DFT results

Q: What does DFT (r2SCAN) give for Co in an interstitial position (Coᵢ) in AlB2-type ZrB₂ [P6/mmm, hexagonal]?
A: The Co binding energy (one added atom) is -6.93 eV, the relaxation volume Ω_rel of an interstitial cobalt atom is 18.4 Å^3 and the change in total magnetic moment of the cell on adding one Co atom is 0.00 Bohr magnetons.